When NbN on nitride planes Al·Al·Al·Ga·Ga·Ga·Al·Al·Ga·Ga·Ga on GaN at +0% strain, In in channel plane 5 is calculated with LDA (remark: planes in order from the GaN), the sheet carrier density n$_{s}$ is 10.6 10¹²/cm², the ⟨Φ$_{B}$⟩ is 1.25 eV, the min. buckling of a nitride atomic layer is 0.55 Å, the depth of the channel electron gas is 9.69 Å and the subband splitting energy is 0.893 eV.